First-principles data

formula  space group  case  method  remark  result
rhombohedral double perovskite Ba₂BiTaO₆  -  -  r²SCAN shifted to the HSE06 gap + SOC  -  photon energy at which the direct absorption coefficient reaches 1 μm⁻¹ 3.06 eV; calculated energy difference ΔE (absorption onset minus band gap) 0.03 eV; photon energy at which the direct absorption coefficient reaches 10 μm⁻¹ 3.60 eV; direct optical absorption coefficient α at λ = 589 nm 0.00 per μm; ideal PCE at 0.5 μm absorber thickness (direct transitions only) 3.7 %
Sc₂Pd₄InSn  R3̄m  -  r²SCAN  -  hyperbolic spectral bandwidth Δ(ħω) 0.00 eV; mean interband ε″ (800–2500 nm) 26
Sc₂Ti₂O₇  C2/m  -  r²SCAN+rVV10  -  elastic shear modulus 51 GPa; elastic modulus (E) 137 GPa
CaBi₂PtO₆  R3  -  r²SCAN  -  wavenumber of the most intense infrared band 499 1/cm; integrated intensity of the strongest infrared absorption band 1346 km/mol; ΣI_IR 8112 km/mol; largest ωLO among the polar modes 666 1/cm
MgCo₂V₂O₈  Pm  -  r²SCAN+U  -  modulus of the cobalt nuclear quadrupole coupling e²Qq/h 93.2 MHz; highest ν_NQR(Co) 19.8 MHz
HfIrGe  P-62m  -  r²SCAN  -  cell volume per atom 17.0 Å³/atom
Hf4GaGeC2  P-6m2  -  r²SCAN  -  Hf–C nearest-neighbor distance 2.27 Å; Hf–Ge nearest-neighbor distance 2.86 Å; Hf–Ga nearest-neighbor distance 2.92 Å
HoPtBi  F-43m  -  HSE  -  thermopower of the undoped material at 300 K assuming DOS-proportional scattering -60 uV/K; thermopower of the undoped material at 600 K assuming DOS-proportional scattering -40 uV/K; thermopower of the undoped material at 900 K assuming DOS-proportional scattering -26 uV/K
Pm-3n Nb3Te(111) on Fm-3m Au(111)  -  -  r²SCAN+rVV10  -  ideal work of separation 3.24 J m-2; shortest interatomic distance across the interface 2.76 Å; contact potential difference (CPD) -1.68 eV
La₃Mg₃Ir₂Pt  P6̄2m  -  r²SCAN  -  spectral reflectance R(λ) at 450 nm 53 %; spectral reflectance R(λ) at 550 nm 53 %; spectral reflectance R(λ) at 633 nm 54 %; spectral reflectance R(λ) at 650 nm 55 %
R-3m RbHoO2(0001) on P63/mmc MoSe2(0001)  -  -  r²SCAN+rVV10  -  ideal work of separation 0.329 J m-2; shortest interatomic distance across the interface 3.70 Å; interface dipole potential -2.91 eV
Cd₂ZnS₃  Imm2  -  r²SCAN  -  electron Fröhlich parameter αe 0.554; electron polaron binding energy Ep 21 meV; e⁻ polaron eff. mass 0.18 mₑ; Fröhlich α (holes) 1.14; binding energy E_pol of a hole polaron 44 meV; mean energy of the longitudinal polar phonons 38 meV
TlHg₆Se₄Br₅  I4/m  -  r²SCAN+rVV10  -  Pugh's ratio B/G 3.23; speed of longitudinal sound waves 2.18 km/s; transverse sound velocity 1.02 km/s; average elastic wave velocity vm 1.15 km/s; Debye temperature TD 111 K; minimal lattice thermal conductivity (k_min) 0.25 W m-1 K-1
Sc4CoNi2  R-3m  (0001) surface  r²SCAN  on (0001), C next to Sc, H to Ni and Sc  DFT-r2SCAN reaction barrier for CH₄ dissociation from the adsorbed molecular precursor 0.85 eV; r2SCAN E_act for surface dissociation of CH₄ (gas-phase initial state) 0.66 eV; energy of dissociatively adsorbed CH₄ with adjacent fragments, using the r²SCAN functional -0.35 eV; r2SCAN transition-state energy for CH₄ dissociation 0.66 eV
K2LaPaS4  P2/m  -  r²SCAN+rVV10  -  net spin moment 0.00 μB/atom
ZrTiO4  P2/c  Zr on Ti's site  HSE  -  (0/+2) thermodynamic transition level above the valence band edge 0.63 eV; (0/+2) thermodynamic transition level below the conduction band edge 4.11 eV